Simulation summary

An interstitial H atom (H_{i}) in 3C-silicon carbide [F-43m] was studied in r2SCAN with HSE06 band edges, where its trap level Et − Ev (+1/−1) equals 1.80 eV and its trap depth Ec − Et (+1/−1) equals 0.43 eV. Within r2SCAN with HSE06 band edges, an interstitial H atom (H_{i}) in HgP2 [P4_32_12] is found to have a trap level Et − Ev (+1/−1) of 1.18 eV and a trap depth Ec − Et (+1/−1) of 0.63 eV. Within HSE06, Te on Zn's site in CdZnTe2 [I-42d] (remark: further charges may be stable) is found to have a trap level Et − Ev (+2/+1) of 0.21 eV, a trap depth Ec − Et (+2/+1) of 1.67 eV, a trap level Et − Ev (+1/0) of 0.48 eV, a donor ionization energy (+1/0) of 1.40 eV, a trap level Et − Ev (0/−2) of 1.48 eV and a trap depth Ec − Et (0/−2) of 0.40 eV. Interstitial Ta in MgTa2O6 [Pbcn] was studied in HSE06 (remark: further charges may be stable), where its trap level Et − Ev (+3/+2) equals 4.43 eV and its trap depth Ec − Et (+3/+2) equals 1.33 eV. Within HSE06, a substitutional Cu impurity (CuC) in cubic diamond (carbon) is found to have a trap level Et − Ev (+2/+1) of 0.03 eV, a trap depth Ec − Et (+2/+1) of 5.28 eV, a trap level Et − Ev (+1/0) of 1.25 eV, a donor ionization energy (+1/0) of 4.05 eV, an acceptor ionization energy (0/−1) of 2.36 eV and a trap depth Ec − Et (0/−1) of 2.94 eV. Within HSE06, an Al self-interstitial (Al_{i}) in ordered Ga0.2Al0.8Sb [Imm2] (remark: further charges may be stable) is found to have a trap level Et − Ev (+1/0) of 1.58 eV and a donor ionization energy (+1/0) of 0.02 eV. Sn substituting for Bi (SnBi) in Bi2Mg4O9 [P-3c1] was studied in r2SCAN with HSE06 band edges (remark: further charges may be stable), where its acceptor ionization energy (0/−1) equals 1.24 eV and its trap depth Ec − Et (0/−1) equals 1.61 eV. Within DD-RSH-CAM, interstitial Zr in Zr3SiO8 [I-42m] (remark: further charges may be stable) is found to have a trap level Et − Ev (+4/+2) of 4.22 eV, a trap depth Ec − Et (+4/+2) of 2.53 eV, a trap level Et − Ev (+2/+1) of 5.58 eV and a trap depth Ec − Et (+2/+1) of 1.17 eV. A Li vacancy defect (VLi) in B3HoLi6O9 [P2_1/c] (crystallographic site 4e, x/a = 0.43, y/b = 0.0, z/c = 0.32) was studied in HSE06 (remark: further charges may be stable; 4f levels left out), where its acceptor ionization energy (0/−1) equals 0.67 eV and its trap depth Ec − Et (0/−1) equals 5.92 eV. Within r2SCAN with HSE06 band edges, In vacancy in orthorhombic LaInO3 [Pnma] is found to have a trap level Et − Ev (−2/−3) of 1.14 eV and a trap depth Ec − Et (−2/−3) of 3.16 eV. Within r2SCAN+rVV10 with HSE06 band edges, interstitial Ba in Ba4SeS3 [Cmmm] (remark: further charges may be stable) is found to have a trap level Et − Ev (+2/+1) of 2.68 eV, a trap depth Ec − Et (+2/+1) of 0.31 eV, a trap level Et − Ev (+1/0) of 2.90 eV and a donor ionization energy (+1/0) of 0.10 eV. C on As's site in FeAs2 [Pnnm] was studied in r2SCAN with HSE06 band edges (remark: further charges may be stable), where its trap level Et − Ev (+2/+1) equals 0.48 eV, its trap depth Ec − Et (+2/+1) equals 0.82 eV, its trap level Et − Ev (+1/0) equals 0.62 eV, its donor ionization energy (+1/0) equals 0.69 eV, its acceptor ionization energy (0/−1) equals 1.27 eV and its trap depth Ec − Et (0/−1) equals 0.04 eV. Within HSE06, interstitial Li in ZrO2 [Pca21] (remark: further charges may be stable) is found to have a trap level Et − Ev (+1/0) of 4.99 eV and a donor ionization energy (+1/0) of 0.51 eV. Within r2SCAN+rVV10 with HSE06 band edges, a Cs vacancy defect (VCs) in Cl8CsH2Sb [P-1] (remark: further charges may be stable) is found to have an acceptor ionization energy (0/−1) of 1.61 eV and a trap depth Ec − Et (0/−1) of 1.78 eV. F substituting for O (FO) in Dion–Jacobson layered perovskite Ba2CsO10Ta3 (Wyckoff site 2h, x = 0.5, y = 0.5, z = 0.1) was studied in r2SCAN with HSE06 band edges (remark: Its formation energy is below zero at every Fermi level, so either the crystal takes up this defect in bulk, or a competing phase that would limit it isn't listed), where its trap level Et − Ev (+1/0) equals 3.37 eV and its donor ionization energy (+1/0) equals 0.01 eV. Al on Be's site in La3BeAlS7 [P63] was studied in r2SCAN with HSE06 band edges, where its trap level Et − Ev (+1/0) equals 2.96 eV and its donor ionization energy (+1/0) equals 0.05 eV. Within r2SCAN+rVV10 with HSE06 band edges, Li substituting for Mg (LiMg) in ordered Mg0.25Hg0.75S [P-43m] (remark: further charges may be stable) is found to have a trap level Et − Ev (+1/−1) of 0.36 eV and a trap depth Ec − Et (+1/−1) of 1.01 eV. C substituting for O (CO) in triclinic tungsten trioxide [P-1] (2i Wyckoff site with reduced coordinates (0.22, 0.03, 1.01)) was studied in HSE06 (remark: further charges may be stable), where its trap level Et − Ev (+4/+3) equals 2.82 eV, its trap depth Ec − Et (+4/+3) equals 0.15 eV, its trap level Et − Ev (+3/+2) equals 2.89 eV, its trap depth Ec − Et (+3/+2) equals 0.08 eV, its trap level Et − Ev (+2/+1) equals 2.93 eV and its trap depth Ec − Et (+2/+1) equals 0.04 eV. Within r2SCAN with HSE06 band edges, F on O's site in Ba2CaC6O6N6 [R-3] (remark: further charges may be stable) is found to have a trap level Et − Ev (+1/−1) of 3.63 eV and a trap depth Ec − Et (+1/−1) of 2.40 eV. As on Ge's site next to As on Ge's site in diamond-cubic Ge [Fd-3m] was studied in HSE06, where its trap level Et − Ev (+2/+1) equals 0.31 eV, its trap depth Ec − Et (+2/+1) equals 0.44 eV, its trap level Et − Ev (+1/0) equals 0.45 eV and its donor ionization energy (+1/0) equals 0.30 eV. N on O's site in anatase TiO2 [I41/amd] was studied in r2SCAN (remark: the host may rearrange around N_O(+7); N_O(+7) may not be converged), where its trap level Et − Ev (+7/+5) equals 0.59 eV. Within r2SCAN with HSE06 band edges, Ga on Sr's site in SrGa2O4 [P21] (site 2a at 0.2 0 0.04) is found to have a trap level Et − Ev (+1/0) of 3.33 eV, a donor ionization energy (+1/0) of 1.47 eV, an acceptor ionization energy (0/−1) of 3.56 eV and a trap depth Ec − Et (0/−1) of 1.25 eV. Within HSE06, As on the S site (AsS) in As4Ga4SZn [R3m] is found to have an acceptor ionization energy (0/−1) of 0.04 eV and a trap depth Ec − Et (0/−1) of 1.39 eV. Within r2SCAN with HSE06 band edges, a Pt vacancy defect (VPt) in pyrite-type platinum diphosphide [Pa-3] (remark: further charges may be stable) is found to have a trap level Et − Ev (+1/0) of 0.22 eV, a donor ionization energy (+1/0) of 1.46 eV, an acceptor ionization energy (0/−1) of 0.56 eV, a trap depth Ec − Et (0/−1) of 1.12 eV, a trap level Et − Ev (−1/−2) of 0.84 eV and a trap depth Ec − Et (−1/−2) of 0.84 eV.